First-principles data

RuAu<sub>2</sub>O<sub>6</sub> (space group Ccce, orthorhombic) was studied in r2SCAN, where its heat of formation equals -0.31 eV per atom.
Within r2SCAN+rVV10, Bi<sub>7</sub>Pb<sub>2</sub>Se (space group R3m, rhombohedral) is found to have a heat of formation of -0.06 eV per atom.
Na<sub>3</sub>CsI<sub>4</sub> (space group Cmmm, orthorhombic) was studied in r2SCAN+rVV10, where its heat of formation equals -1.49 eV per atom.
AlZnAg<sub>2</sub>Y<sub>4</sub> (space group R-3m, rhombohedral) was studied in r2SCAN, where its heat of formation equals -0.36 eV per atom.
anglesite (PbSO<sub>4</sub>) (space group Pnma, orthorhombic) was studied in vdW-DF-cx, where its heat of formation equals -1.51 eV per atom. When it is measured, the formation enthalpy is -218.5 kcal/mol (291 K).
RuRh<sub>2</sub>Ta (space group P4/mmm, tetragonal) was studied in r2SCAN, where its heat of formation equals -0.50 eV per atom.
CaO<sub>2</sub> (space group C2/c, monoclinic) was studied in r2SCAN, where its heat of formation equals -2.16 eV per atom. In experiments on CaO2 (I4/mmm), the formation enthalpy is -2.275 eV/atom.
Within PBEsol, Na6CrS4 (space group P63mc) (spins ferromagnetic) is found to have a heat of formation of -0.92 eV per atom.